DFT results

Q: What does DFT-r2SCAN give for Ru5NiTa6 (space group No. 71)?
A: The ΔE_hull is 97 meV atom⁻¹, the atomization energy per atom is 7.30 eV/atom, the density of states at the Fermi level is 0.80 per eV per atom, the γ_band is 22.7 mJ/(mol K²), the density is 14.73 g/cm3 and the DFT+SOC formation energy is -0.318 eV/atom.

Task: estimate the r²SCAN, harmonic, at constant volume result for ReHf2B2 (space group No. 127).
Answer: harmonic heat capacity at 298 K by r2SCAN 100.5 J/(mol K)

Task: estimate the DFT-r2SCAN result for V8Ge2C3N3 (space group No. 164).
Answer: ΔE_hull 80 meV atom⁻¹, atomization energy per atom 5.92 eV/atom, density of states at the Fermi level 0.51 per eV per atom, γ_band 19.2 mJ/(mol K²) and density 6.28 g/cm3

Task: estimate the DFT-r2SCAN result for BiAl2Ca5 (space group No. 140).
Answer: ΔE_hull 26 meV atom⁻¹, atomization energy per atom 2.96 eV/atom, density of states at the Fermi level 0.53 per eV per atom, γ_band 10.08 mJ/(mol K²), density 3.07 g/cm3 and DFT+SOC formation energy -0.466 eV/atom

Task: estimate the DFT-r2SCAN result for La2Pd4PtSn3 (space group P-4m2).
Answer: ΔE_hull 80 meV atom⁻¹, atomization energy per atom 4.78 eV/atom, density of states at the Fermi level 0.56 per eV per atom, γ_band 13.1 mJ/(mol K²), density 9.50 g/cm3 and DFT+SOC formation energy -0.799 eV/atom

Q: What does r²SCAN+rVV10 give for Ag2ZnSnTe2S2 (space group Fmm2)?
A: The ΔE_hull is 114 meV atom⁻¹, the atomization energy per atom is 3.13 eV/atom, the density of states at the Fermi level is 0.05 per eV per atom, the γ_band is 0.96 mJ/(mol K²), the density is 5.57 g/cm3 and the DFT+SOC formation energy is -0.299 eV/atom.

Task: estimate the DFT-r2SCAN result for Cr4Ti2Si5 (space group No. 72).
Answer: ΔE_hull 0.0 meV atom⁻¹, atomization energy per atom 4.72 eV/atom, density of states at the Fermi level 0.56 per eV per atom, γ_band 14.4 mJ/(mol K²) and density 5.28 g/cm3

Q: What does PBEsol+DMFT give for Zr2VSe6 (space group R-3)?
A: The electronic specific heat coefficient is 49.986 mJ/(mol K²).

Task: estimate the DFT-r2SCAN result for GaRu2YC (space group No. 63).
Answer: ΔE_hull 0.0 meV atom⁻¹, atomization energy per atom 5.90 eV/atom, density of states at the Fermi level 0.82 per eV per atom, γ_band 9.70 mJ/(mol K²) and density 7.92 g/cm3

Q: What does DFT-r2SCAN give for Zr2Ni2Ag (space group P4/mbm)?
A: The ΔE_hull is 7 meV atom⁻¹, the atomization energy per atom is 5.07 eV/atom, the density of states at the Fermi level is 0.69 per eV per atom, the γ_band is 8.15 mJ/(mol K²) and the density is 8.22 g/cm3.

Task: estimate the DFT-r2SCAN result for ZnAgSr (space group No. 44).
Answer: ΔE_hull 11 meV atom⁻¹, atomization energy per atom 2.31 eV/atom, density of states at the Fermi level 0.54 per eV per atom, γ_band 3.81 mJ/(mol K²) and density 5.86 g/cm3

Task: estimate the DFT-r2SCAN result for SnInPt2 (space group No. 59).
Answer: ΔE_hull 0.0 meV atom⁻¹, atomization energy per atom 4.88 eV/atom, density of states at the Fermi level 0.34 per eV per atom, γ_band 3.20 mJ/(mol K²), density 12.76 g/cm3 and DFT+SOC formation energy -0.591 eV/atom

Q: What does DFT-r2SCAN give for InScY14 (space group No. 123)?
A: The ΔE_hull is 77 meV atom⁻¹, the atomization energy per atom is 4.02 eV/atom, the density of states at the Fermi level is 0.84 per eV per atom, the γ_band is 31.7 mJ/(mol K²) and the density is 4.58 g/cm3.

Q: What does DFT-r2SCAN give for orthorhombic lithium titanium oxyphosphate (LiTiO(PO4))?
A: The vibrational entropy at 50 K is 4.0 J/(mol K), the vibrational entropy at 100 K is 22.4 J/(mol K), the vibrational entropy at 200 K is 73.6 J/(mol K), the vibrational entropy at 298 K is 120.0 J/(mol K), the vibrational entropy at 600 K is 228.8 J/(mol K) and the vibrational entropy at 1000 K is 322.4 J/(mol K).

Q: What does DFT-r2SCAN give for BaPt2Ga (space group P63/mmc)?
A: The ΔE_hull is 65 meV atom⁻¹, the atomization energy per atom is 4.90 eV/atom, the density of states at the Fermi level is 0.39 per eV per atom, the γ_band is 3.64 mJ/(mol K²), the density is 10.43 g/cm3 and the DFT+SOC formation energy is -0.802 eV/atom.

Q: What does DFT-r2SCAN give for ordered ZnSe0.5S0.5 (space group No. 160)?
A: The vibrational entropy at 50 K is 7.4 J/(mol K), the vibrational entropy at 100 K is 22.2 J/(mol K), the vibrational entropy at 200 K is 47.6 J/(mol K), the vibrational entropy at 298 K is 65.4 J/(mol K), the vibrational entropy at 600 K is 98.8 J/(mol K) and the vibrational entropy at 1000 K is 124.0 J/(mol K).

Q: What does PBEsol+DMFT give for the (10-10) surface of Y6MoSb2 (space group P-62m) (7.0 Å film)?
A: The electronic specific heat coefficient is 10.062 mJ/(mol K²).

Q: What does PBEsol+DMFT give for NbTaZr (space group No. 156)?
A: The electronic specific heat coefficient is 10.716 mJ/(mol K²).

Q: What does DFT-r2SCAN give for PtNi8V2 (space group No. 12)?
A: The ΔE_hull is 43 meV atom⁻¹, the atomization energy per atom is 4.93 eV/atom, the density of states at the Fermi level is 0.95 per eV per atom, the γ_band is 24.6 mJ/(mol K²), the density is 10.26 g/cm3 and the DFT+SOC formation energy is -0.177 eV/atom.

Task: estimate the DFT-r2SCAN result for Pt4Pd2Y2B (space group No. 139).
Answer: ΔE_hull 0.0 meV atom⁻¹, atomization energy per atom 6.06 eV/atom, density of states at the Fermi level 0.45 per eV per atom, γ_band 9.54 mJ/(mol K²), density 13.41 g/cm3 and DFT+SOC formation energy -0.992 eV/atom

Q: What does DFT-r2SCAN give for NbVSb4 (space group Cm)?
A: The ΔE_hull is 51 meV atom⁻¹, the atomization energy per atom is 3.75 eV/atom, the density of states at the Fermi level is 0.16 per eV per atom, the γ_band is 2.22 mJ/(mol K²), the density is 7.96 g/cm3 and the DFT+SOC formation energy is -0.203 eV/atom.

Task: estimate the r²SCAN+rVV10 result for AgCuBa2N (space group No. 11).
Answer: ΔE_hull 92 meV atom⁻¹, atomization energy per atom 3.65 eV/atom, density of states at the Fermi level 0.27 per eV per atom, γ_band 3.15 mJ/(mol K²) and density 5.93 g/cm3

Task: estimate the r²SCAN+U result for NiRhO4 (space group Cmmm).
Answer: ΔE_hull 90 meV atom⁻¹, density of states at the Fermi level 0.43 per eV per atom, γ_band 6.12 mJ/(mol K²) and density 6.32 g/cm3

Task: estimate the DFT-r2SCAN result for GdMg3 (space group Fm-3m).
Answer: ΔE_hull 17 meV atom⁻¹, atomization energy per atom 2.39 eV/atom, density of states at the Fermi level 0.36 per eV per atom, γ_band 3.40 mJ/(mol K²) and density 3.88 g/cm3

Task: estimate the DFT-r2SCAN result for Hf6AuGa (space group Pm-3).
Answer: ΔE_hull 82 meV atom⁻¹, atomization energy per atom 5.82 eV/atom, density of states at the Fermi level 0.85 per eV per atom, γ_band 16.00 mJ/(mol K²), density 13.84 g/cm3 and DFT+SOC formation energy -0.279 eV/atom

Task: estimate the r²SCAN+rVV10 result for non-crystalline As30Te20Se50 (at.%) (remark: a learned potential made the glass).
Answer: S_vib at room temperature 5.33 k_B per atom and zero-point energy per atom 23.7 meV atom⁻¹

Q: What does DFT-r2SCAN give for PdAcAs (space group No. 194)?
A: The ΔE_hull is 0.0 meV atom⁻¹, the atomization energy per atom is 4.86 eV/atom, the density of states at the Fermi level is 0.08 per eV per atom, the γ_band is 0.54 mJ/(mol K²), the density is 9.34 g/cm3 and the DFT+SOC formation energy is -1.361 eV/atom.

Task: estimate the DFT-r2SCAN result for antifluorite dimagnesium plumbide (Mg2Pb).
Answer: CV,m at 50 K 25.5 J/(mol K), CV,m at 100 K 50.1 J/(mol K), CV,m at 200 K 66.9 J/(mol K), CV,m at 298 K 71.1 J/(mol K), CV,m at 600 K 73.8 J/(mol K) and CV,m at 1000 K 74.4 J/(mol K)
When Mg2Pb (Fm-3m) is measured, the heat capacity is 72.43 J/(mol K) (300 K).

Q: What does PET-MAD, harmonic, on a structure that the potential relaxed and DFT didn't give for InZn3N3 (space group No. 160)?
A: The edge ratio ν_high/ν_low of the lowest-lying vibrational band gap predicted by an ML potential (1 for a gapless spectrum) is 1.03, the vibrational zero-point energy calculated with a machine learning force field is 54.9 meV atom⁻¹ and the vibrational entropy at 298 K by a learned potential is 174.3 J/(mol K).

Q: What does DFT-r2SCAN give for GaAuYCa (space group No. 99)?
A: The ΔE_hull is 83 meV atom⁻¹, the atomization energy per atom is 3.84 eV/atom, the density of states at the Fermi level is 0.46 per eV per atom, the γ_band is 4.36 mJ/(mol K²), the density is 6.98 g/cm3 and the DFT+SOC formation energy is -0.735 eV/atom.

Q: What does DFT-r2SCAN give for Ni3Cu2Ge (space group Cmmm)?
A: The ΔE_hull is 58 meV atom⁻¹, the atomization energy per atom is 4.38 eV/atom, the density of states at the Fermi level is 0.36 per eV per atom, the γ_band is 5.16 mJ/(mol K²) and the density is 9.28 g/cm3.

Task: estimate the DFT-r2SCAN result for CaZn8 (space group I4/mmm).
Answer: ΔE_hull 190 meV atom⁻¹, atomization energy per atom 1.57 eV/atom, density of states at the Fermi level 0.27 per eV per atom, γ_band 5.67 mJ/(mol K²) and density 6.39 g/cm3